First-principles data

## Hg2SiGePAs3 (space group P1)
r²SCAN results
E_form: -0.03 eV per atom